First-principles data

DFT-HSE06 predicts that CdPt<sub>5</sub>P in P4/mmm has a lowest optical-branch frequency at the BZ center (negative for an imaginary mode) of 58.28 cm-1. DFT-PBEsol predicts that BaSe in P6<sub>3</sub>/mmc has a lowest optical-branch frequency at the BZ center (negative for an imaginary mode) of 76.94 cm-1, a mean phonon thermal conductivity κ<sub>ph</sub> at a temperature of 300 K of 4.745 W/m-K, an in-plane (⊥ c) lattice thermal conductivity at 300 K of 4.333 W/m-K, a c-axis phonon thermal conductivity κ<sub>ph</sub> at T = 300 K of 5.567 W/m-K and a direction-averaged lattice contribution to the thermal conductivity at 300 K with every element isotopically pure of 4.838 W/m-K. SevenNet-l3i5 (machine-learned potential) gives RhCu<sub>2</sub>In in P4/mmm (+2.4% strain along [001], no Poisson relaxation) a lowest optical-branch frequency at the BZ center (negative for an imaginary mode) of 100.1 cm-1. r2SCAN+D3(BJ) predicts that VSn<sub>3</sub>Se<sub>8</sub> in P2/m has a lowest optical-branch frequency at the BZ center (negative for an imaginary mode) of -65.05 cm-1. DFT-PBEsol gives MgZn<sub>2</sub>O<sub>3</sub> in P6<sub>3</sub>mc a lowest optical-branch frequency at the BZ center (negative for an imaginary mode) of 53.71 cm-1, a mean phonon thermal conductivity κ<sub>ph</sub> at a temperature of 300 K of 31.44 W/m-K, an in-plane (⊥ c) lattice thermal conductivity at 300 K of 36.20 W/m-K, a c-axis phonon thermal conductivity κ<sub>ph</sub> at T = 300 K of 21.92 W/m-K and a direction-averaged lattice contribution to the thermal conductivity at 300 K with every element isotopically pure of 33.98 W/m-K. PET-OMat-S (machine-learned potential) predicts that Ru<sub>2</sub>PtCuAl<sub>2</sub> in C2 has a lowest optical-branch frequency at the BZ center (negative for an imaginary mode) of 86.60 cm-1. PET-OMat-S (machine-learned potential) gives In<sub>2</sub>Ga<sub>2</sub>AlAs<sub>5</sub> in R3m a lowest optical-branch frequency at the BZ center (negative for an imaginary mode) of 33.62 cm-1. PET-OMat-S (machine-learned potential) predicts that Mg<sub>2</sub>Cd<sub>2</sub>SeTe<sub>3</sub> in Amm2 has a lowest optical-branch frequency at the BZ center (negative for an imaginary mode) of 29.31 cm-1, a mean phonon thermal conductivity κ<sub>ph</sub> at a temperature of 300 K of 4.528 W/m-K and a direction-averaged lattice contribution to the thermal conductivity at 300 K with every element isotopically pure of 4.641 W/m-K.